At the r2SCAN+rVV10 level, intermetallic ZrCuNi₃Ga in #160 shows a heat of formation of -0.36 eV/atom.
According to DFT (r2SCAN), Ag₂SbGaTe₄ in #40 has a heat of formation of -0.12 eV/atom.
According to DFT (PBEsol), Pb₂Sn₂MgCdSe₆ in #5 has a heat of formation of -0.58 eV/atom.
At the r2SCAN+rVV10 level, CsSrSbSe₄ in #11 shows a heat of formation of -1.16 eV/atom.
At the r2SCAN+U+rVV10 level, the thallium indium chromium bromide TlIn₂CrBr₆ in #14 shows a heat of formation of -0.86 eV/atom.
According to DFT (r2SCAN), the cerium promethium samarium nitride CePm₂Sm₃N₆ in #12 has a heat of formation of -1.72 eV/atom.
According to MS-PBEl, TaMo3Se6Te2 in Cm (remark: doubtful: it includes the strain energy of another functional's geometry) has a heat of formation of -0.53 eV/atom.
At the DFT (PBEsol) level, RuIrNi4Al2C in P4/mmm (2 + 2 superlattice) shows a heat of formation of -0.34 eV/atom.
According to vdW-DF, intermetallic Zn₃TiRh₄ in #123 (remark: doubtful: it includes the strain energy of another functional's geometry) has a heat of formation of -0.62 eV/atom.
At the LAK level, scandium(III) sulfide in #15 (remark: doubtful: it includes the strain energy of another functional's geometry) shows a heat of formation of -2.18 eV/atom. In experiments on Sc2S3 (Fddd), the formation enthalpy is -1171.5 kJ/mol (298 K).
At the DFT (PBEsol) level, the gold silver fluoride AuAgF₆ in #147 shows a heat of formation of -0.94 eV/atom.
According to DFT (r2SCAN), the copper niobium sulfide CuNbS₃ in #62 has a heat of formation of -0.90 eV/atom.
At the rev-vdW-DF2 level, an atomically thin sheet of indium suboxide shows a heat of formation of -0.70 eV/atom.
At the DFT (PBEsol) level, ScIn₅Sb₂Te₄ in #1 shows a heat of formation of -0.34 eV/atom.
According to RPBE, the rubidium lead bromide RbPb₂Br₅ in #140 has a heat of formation of -1.15 eV/atom.
According to DFT (r2SCAN), the strontium manganese nitride Sr₃MnN₃ in #176 has a heat of formation of -0.88 eV/atom.
At the SCAN level, intermetallic Zr₆RuIn₂ in #189 (remark: doubtful: it includes the strain energy of another functional's geometry) shows a heat of formation of -0.43 eV/atom.
At the r2SCAN+rVV10 level, C6H21BN3P in Cc shows a heat of formation of -0.17 eV/atom.
At the r2SCAN+U+rVV10 level, Ti₄Ge₇MoF₃₂ in #1 shows a heat of formation of -2.83 eV/atom.
According to hybrid DFT (HSE06), the magnesium zinc carbide MgZnC₃ in #13 (superlattice period 2 + 2) has a heat of formation of 0.38 eV/atom.
According to DFT (r2SCAN), intermetallic LaY₃Mg₆ in #11 has a heat of formation of -0.09 eV/atom.
According to r2SCAN+U, NbVO4 in I41md has a heat of formation of -2.83 eV/atom.
At the r2SCAN+rVV10 level, mitrofanovite Pt3Te4 in R-3m shows a heat of formation of -0.41 eV/atom.
At the r2SCAN+rVV10 level, BSeF in #11 shows a heat of formation of -1.36 eV/atom.